Simulation summary

According to HSE06, tetragonal Y₂CrZnAs₂O₂ (P-4m2, #115) has a calculated energy gap for one spin direction of 2.08 eV. At the HSE06 level, triclinic Eu₂FeN₃ (P-1, #2) shows a calculated energy gap for one spin direction of 1.88 eV. According to HSE06, monoclinic CsAg₅F₈ (C2/m, #12) has a calculated energy gap for one spin direction of 3.43 eV. At the HSE06 level, rhombohedral Mg₂NiCr₃S₈ (R-3m, #166) shows a calculated energy gap for one spin direction of 2.38 eV. At the HSE06 level, tetragonal Sr₂La₄Mg₂RuO₁₂ (P4/nmm, #129) shows a calculated energy gap for one spin direction of 1.59 eV. At the HSE06 level, orthorhombic Eu₃TiO₆ (Cmc2₁, #36) shows a calculated energy gap for one spin direction of 5.53 eV. According to HSE06, monoclinic Ca₂PdInO₆ (P2₁/c, #14) has a calculated energy gap for one spin direction of 2.95 eV. At the HSE06 level, Ba4YSn3O12 (Im-3m) shows a calculated energy gap for one spin direction of 4.73 eV. According to HSE06, rhombohedral Ag₂NiNpO₆ (R-3, #148) has a calculated energy gap for one spin direction of 2.51 eV. According to HSE06, trigonal Cs₃NaSc₂Cl₉ (P-3m1, #164) has a calculated energy gap for one spin direction of 5.80 eV. According to HSE06, Fr4NaCd3F12 (Im-3m) has a calculated energy gap for one spin direction of 6.47 eV. According to HSE06, rhombohedral AmCm₄O₁₀ (R-3m, #166) has a calculated energy gap for one spin direction of 5.43 eV. According to HSE06, tetragonal Sr₂AlO₄ (I4/mmm, #139) has a calculated energy gap for one spin direction of 6.24 eV. According to HSE06, cubic RbPu₃Br₈ (Pm-3m, #221) has a calculated energy gap for one spin direction of 5.02 eV. According to HSE06, rhombohedral BaTi₄S₈ (R-3m, #166) has a calculated energy gap for one spin direction of 1.31 eV. At the HSE06 level, orthorhombic Rb₃K₄O₄ (Amm2, #38) shows a calculated energy gap for one spin direction of 2.83 eV.